At the r²SCAN level, a-Si-H-N (28 at.% H and 26 at.% N, balance Si, mass density 2.117 g cm⁻³) (remark: a learned potential made the glass) shows a static dielectric constant of 8.284.

According to r²SCAN, amorphous hafnium strontium oxynitride (Sr/(Hf+Sr) = 0.25, N/(N+O) = 0.27) (remark: a learned potential made the glass) has a static dielectric constant of 18.238.

According to r²SCAN, amorphous silicon calcium oxynitride (Ca/(Si+Ca) = 0.38, N/(N+O) = 0.43) (remark: a learned potential made the glass) has a static dielectric constant of 9.553.

According to r²SCAN, amorphous Si56B38Ca6 oxide (remark: a learned potential made the glass) has a static dielectric constant of 3.94.

At the r²SCAN level, amorphous Ge15As9Se69S7 (remark: a learned potential made the glass) shows a static dielectric constant of 8.033.

According to r²SCAN, amorphous Zr36Hf26Al23Y15 oxide (remark: a learned potential made the glass) has a static dielectric constant of 17.0.

According to r²SCAN, a-Ge₀.₂₈As₀.₁₅Se₀.₅₇ (remark: a learned potential made the glass) has a static dielectric constant of 10.300.

According to r²SCAN, amorphous Zr45Hf27Ta17Al11 oxide (remark: a learned potential made the glass) has a static dielectric constant of 17.926.

At the r²SCAN level, amorphous Si46Al29Sr25 oxide (remark: a learned potential made the glass) shows a static dielectric constant of 7.573.

According to r²SCAN, a-La₀.₄₉Zr₀.₃Al₀.₂₁O₁.₆₅ (remark: a learned potential made the glass) has a static dielectric constant of 22.640.

At the r²SCAN level, a-Ti₀.₆₁Y₀.₂₃Mg₀.₁₆O₁.₇₂₅ (remark: a learned potential made the glass) shows a static dielectric constant of 22.944.

According to r²SCAN, amorphous Al58Ti42 oxide (remark: a learned potential made the glass) has a static dielectric constant of 16.8.

At the r²SCAN level, amorphous Si82Al18 oxynitride with 82% N (remark: a learned potential made the glass) shows a static dielectric constant of 8.67.

At the r²SCAN level, amorphous C42H36Si22 at 2.080 g/cm³ (remark: a learned potential made the glass) shows a static dielectric constant of 6.325.

At the r²SCAN level, a-Ta₀.₈₄Si₀.₁₆O₂.₄₂ (remark: a learned potential made the glass) shows a static dielectric constant of 12.910.

At the r²SCAN level, amorphous aluminum hafnium oxynitride (Hf/(Al+Hf) = 0.17, N/(N+O) = 0.28) (remark: a learned potential made the glass) shows a static dielectric constant of 11.359.

According to r²SCAN, amorphous Al68Si32 oxide (remark: a learned potential made the glass) has a static dielectric constant of 7.286.

At the r²SCAN level, amorphous Al58B28P14 oxide (remark: a learned potential made the glass) shows a static dielectric constant of 5.464.

According to r²SCAN, amorphous Sb6Se80Te14 (remark: a learned potential made the glass) has a static dielectric constant of 13.343.

At the r²SCAN level, amorphous Ta51Ti31Al18 oxide (remark: a learned potential made the glass) shows a static dielectric constant of 19.419.

At the r²SCAN level, a-Hf₀.₈₄Mg₀.₁₆O₁.₈₄ (remark: a learned potential made the glass) shows a static dielectric constant of 18.0.

According to r²SCAN, a-Hf₀.₅₂Nb₀.₃₁Ta₀.₁₇O₂.₂₄ (remark: a learned potential made the glass) has a static dielectric constant of 17.980.

According to r²SCAN, amorphous Zn67Ga33 oxide (remark: a learned potential made the glass) has a static dielectric constant of 12.270.

According to r²SCAN, a-Sn₀.₆₂In₀.₂₁Ga₀.₁₇O₁.₈₁ (remark: a learned potential made the glass) has a static dielectric constant of 14.544.

At the r²SCAN level, a-Sn₀.₆₇Ge₀.₁₈Zn₀.₀₉Al₀.₀₆O₁.₈₈ (remark: a learned potential made the glass) shows a static dielectric constant of 13.9.

At the r²SCAN level, amorphous silicon magnesium boron oxynitride (Mg/(Si+Mg+B) = 0.23, B/(Si+Mg+B) = 0.12, N/(N+O) = 0.22) (remark: a learned potential made the glass) shows a static dielectric constant of 6.402.

According to r²SCAN, a-Si₀.₆₄Al₀.₂₈P₀.₀₈O₁.₉ (remark: a learned potential made the glass) has a static dielectric constant of 4.818.

According to r²SCAN, a-La–Si–O (18.2 at.% La, 18.2 at.% Si and 63.6 at.% O) (remark: a learned potential made the glass) has a static dielectric constant of 13.55 and an electronic dielectric constant of 3.26.

According to r²SCAN, amorphous Ti69Ge21Hf10 oxide (remark: a learned potential made the glass) has a static dielectric constant of 20.689.

According to r²SCAN, amorphous Al69Ba31 oxide (remark: a learned potential made the glass) has a static dielectric constant of 10.8.

At the r²SCAN level, a-Si₀.₆₃Al₀.₂₂B₀.₁Y₀.₀₅O₁.₈₁₅ (remark: a learned potential made the glass) shows a static dielectric constant of 4.61.

According to r²SCAN, amorphous Hf50Al29La21 oxynitride with 11% N (remark: a learned potential made the glass) has a static dielectric constant of 19.057.